When an atomically thin sheet of ScSbSe2Te (Cm) (1L) is calculated with r2SCAN+rVV10, the cleavage energy is 0.29 J/m2.

We ran r2SCAN+D3(BJ) on a sheet of As2O3 (C2) (4 layers) and found that its cleavage energy is 0.25 J/m2.

We ran PET-MAD-S 1.6+D3(BJ) (machine-learned potential) on an atomically thin sheet of Hf3ZrS2Se6 (Pm) (2 ML) and found that its cleavage energy is 0.34 J/m2.

We ran r2SCAN+D3(BJ) on an atomically thin sheet of Sb2SeTe2 (P21/m) (1L) and found that its cleavage energy is 0.30 J/m2.

We ran HSE06+D3 on an atomically thin sheet of Zr2TiSn2Se10 (C2/m) (1L) and found that its cleavage energy is 0.23 J/m2.

We ran PET-OMat-S+D3(BJ) (machine-learned potential) on an atomically thin sheet of ZrSnS2Se2 (Pmn21) (1L) (remark: doubtful) and found that its cleavage energy is 0.34 J/m2.

We ran rVV10 on a sheet of Zr2TiTe6 (C2/m) (2 layers) and found that its cleavage energy is 0.47 J/m2.

When a sheet of ZrTi2Te6 (P-31m) (1 layer) is calculated with rev-vdW-DF2 (remark: doubtful: two programs disagree under rev-vdW-DF2), the cleavage energy is 0.37 J/m2.

When an atomically thin sheet of MnS2 (R-3m) (3 ML) is calculated with rev-vdW-DF2, the cleavage energy is 0.36 J/m2.

We ran HSE06+D3 on an atomically thin sheet of Pd2Se3 (Cmcm) (1L) and found that its cleavage energy is 0.28 J/m2.

We ran HSE06+D3 on an atomically thin sheet of SrS2O6 (R3) (1L) and found that its cleavage energy is 0.09 J/m2.

We ran HSE06+D3 on a sheet of CdAt2 (R-3m) (2 layers) and found that its cleavage energy is 0.16 J/m2.